Calculations on CsCl-type ruthenium aluminide (-0.8% uniaxial strain along [110]) with PBEsol yield a λep of 0.367 and a mean free path of electrons at room temperature of 8.867 nm.

With PBEsol, we obtain for a slab model of the (111) surface of Al₃Ag (about 9 Å thick, with In for the outermost Ag) (remark: doubtful) an electronic density of states near the Fermi level (within about 0.2 eV) of 0.442 states/eV per atom.